Computed values

With r²SCAN, we obtain for ZrMoO5 [C2/c] a c-axis hole effective mass of 0.23 m₀.
Calculations on NbPdAl [P6_3/mmc] (using the NbPdGa cell parameters) with GGA-PBEsol yield an e-ph resistivity at 300 K (I ∥ ab) of 65.56 μΩ·cm, a c-axis electron-phonon resistivity at 300 K of 21.73 μΩ·cm, an electron-phonon coupling constant λ of 0.761 and an electronic mean free path ℓ at 300 K of 2.691 nm.
Calculations on GaSe2 [P-1] with r2SCAN+rVV10 yield a 4s-projected electron count per Ga site in the occupied bands of 1.1, a centroid of the occupied Ga 4s PDOS (E_VBM = 0) of -7.67 eV, a 4p-projected electron count per Ga site in the occupied bands of 1.7, a 4p-projected electron count per Se site in the occupied bands of 4.3 and a centroid of the occupied Se 4p PDOS (E_VBM = 0) of -3.26 eV.
With r²SCAN, we obtain for Yb2O2(SO4) [C2/c] a cell volume per atom of 11.3 Å3/atom.
With r²SCAN, we obtain for melt-quenched amorphous Co-B-Fe-P (25 at.% B, 5 at.% Fe and 5 at.% P, balance Co) (remark: a learned potential made the glass) a specific heat capacity in the harmonic approximation at 500 K of 0.514 kJ/(kg K) and a specific heat capacity in the harmonic approximation at 600 K of 0.524 kJ/(kg K).
Calculations on Ni3ZnGa2 [P4/mmm] with r²SCAN yield a K0 of 174 GPa.
Calculations on FrU(PO4)2 [P-3m1] with r2SCAN+U yield a hull distance of 0.0 meV per atom and a ρ_calc of 4.61 g/cc.
With HSE, we obtain for FePt4 [I4/m] a DOS near EF (about ±0.2 eV) of 0.597 states/eV per atom, a near-EF spin polarization of -46.81 %, a shear modulus (VRH average) of 63.78 GPa, an isotropic Young's modulus in the Voigt–Reuss–Hill (VRH) scheme of 175.6 GPa, a c11 of 323.7 GPa and a c12 of 206.6 GPa.